1. La2TeI2 [R-3m]: rev-vdW-DF2 cell volume (hexagonal axes) 572.7 Å³, number of atoms in the cell 15
2. Mg2PAs3 [Cmc21]: HSE conventional cell volume 582.2 Å³, number of formula units Z 4
3. SnC [P63mc]: GGA-PBE cell volume (8 atoms) 131.5 Å³, volume per atom 16.43 Å³
4. ScBN2 [Pmn21]: DFT-LDA cell volume 67.29 Å³, number of atoms in the cell 8